{"formula": "SrTaN2", "sg": "R-3m", "xc": "PBEsol, quasi-harmonic to first order", "mean linear thermal expansion at 300 K by PBEsol [10⁻⁶/K]": 10.0, "mean linear thermal expansion from 300 to 1000 K by PBEsol [10⁻⁶/K]": 11.3, "mean Grüneisen parameter at 300 K by PBEsol": 2.18, "thermal pressure coefficient at 300 K by PBEsol [MPa/K]": 5.74}
{"formula": "LiHfSe2", "sg": "P3m1", "xc": "r2SCAN", "density [g/cm³]": 7.08, "energy above competing phases [meV/atom]": 23, "cohesive energy [eV/atom]": 4.70, "states at Fermi level [per eV per atom]": 0.36}